Within r2SCAN meta-GGA, Ti4WC5 (space group C2/m) is found to have a magnetic moment of 0.0 μB per atom. CaPd5As2 (space group No. 71) was studied in r2SCAN meta-GGA, where its magnetic moment equals 0.0 μB per atom.